Cu2MgSiTe3S (#8) was studied in r2SCAN+rVV10, where its calculated least direct gap equals 1.20 eV.
Within DFT-HSE06, the barium terbium magnesium oxide BaTb2MgO5 (#71) (remark: 4f levels left out) is found to have a calculated least direct gap of 4.44 eV.
Within DFT-HSE06, the francium manganese iron fluoride FrMnFeF6 (#74) is found to have a calculated least direct gap of 1.82 eV and a calculated band gap with spin-orbit coupling of 1.82 eV.
Within DFT-HSE06, the rubidium calcium rhenium nitride RbCa2ReN4 (#31) is found to have a calculated least direct gap of 4.01 eV, a calculated band gap with spin-orbit coupling of 3.94 eV and a calculated least direct gap with spin-orbit coupling of 4.00 eV.
Within DFT-HSE06, the cesium silver lutetium chloride Cs2AgLuCl6 (#225) is found to have a calculated least direct gap of 5.79 eV and a calculated band gap with spin-orbit coupling of 5.19 eV.
the lithium bismuth ruthenium oxide LiBi2RuO6 (#14) was studied in DFT-HSE06, where its calculated least direct gap equals 1.57 eV.
YOS (Cmce) was studied in DFT-HSE06, where its calculated least direct gap equals 3.08 eV and its calculated band gap with spin-orbit coupling equals 2.17 eV.
Na3MoO4Cl (#129) (at the r2SCAN geometry) was studied in evGW0, where its calculated least direct gap equals 8.06 eV.